Ti5Ga3 (space group P63/mcm); r2SCAN; mean vibrational wavenumber of the Ti sublattice: 209 cm^-1; mean vibrational wavenumber of the Ga sublattice: 177 cm^-1
Pnma InSbS3(001) on P-3m1 SnS2(0001); r²SCAN+rVV10; ideal work of separation (W_sep): 0.200 J/m²; shortest film–substrate distance: 3.26 angstrom; interface dipole: -0.0800 eV
Bi3AuO6 (space group Cmc21, no. 36); r2SCAN; 2p orbital population per O atom (occupied states): 5.0; centre of gravity of the occupied O 2p states with respect to the top of the valence band: -2.90 eV
V4W5Mo (space group C2/m, no. 12); r2SCAN; ΔH_f: -0.09 eV atom⁻¹